Calculated properties

Within PBEsol, Zn2SeS in P-4m2 is found to have a mean linear thermal expansion coefficient at 300 K of 6.911 10⁻⁶/K, a mean Grüneisen parameter at 300 K of 0.805, a heat capacity at constant pressure at 300 K of 92.88 J/(mol K) and an entropy at 298.15 K of 131.12 J/(mol K). W was studied in PBEsol, where its mean linear thermal expansion coefficient at 300 K equals 4.343 10⁻⁶/K, its mean Grüneisen parameter at 300 K equals 1.681, its heat capacity at constant pressure at 300 K equals 24.18 J/(mol K) and its entropy at 298.15 K equals 32.70 J/(mol K). When it is measured, the linear thermal expansion coefficient is 4.6 10⁻⁶/K (α), the Grüneisen parameter is 1.54 (293 K), the heat capacity is 24.3 J/(mol K) (300 K) and the standard entropy is 32.64 J/(mol K) (bcc, 298.15 K). Rh (at 5 GPa) was studied in PBEsol, where its mean linear thermal expansion coefficient at 300 K equals 6.928 10⁻⁶/K, its mean Grüneisen parameter at 300 K equals 2.227, its heat capacity at constant pressure at 300 K equals 24.50 J/(mol K) and its entropy at 298.15 K equals 29.93 J/(mol K). As measured, Rh (Fm-3m) at ambient pressure has a Grüneisen parameter of 2.26 (at normal volume (V/V0 = 1)), a heat capacity of 24.9 J/(mol K) (300 K) and a standard entropy of 31.51 J/(mol K) (298 K). As measured, Rh (fcc, Fm-3m) at ambient pressure has a linear thermal expansion coefficient of 8.4 10⁻⁶/K. Within PBEsol, B2 LaCd is found to have a mean linear thermal expansion coefficient at 300 K of 11.01 10⁻⁶/K, a mean Grüneisen parameter at 300 K of 1.140, a heat capacity at constant pressure at 300 K of 51.46 J/(mol K) and an entropy at 298.15 K of 104.74 J/(mol K).